Simulation summary

Formula, Symmetry, Theory, net magnetic moment μ [Bohr magnetons per atom]
Ca2Fe3IrSi4, P1, r2SCAN, 0.0
Cu7V6O19, "P-1, No. 2", r2SCAN+U, 0.0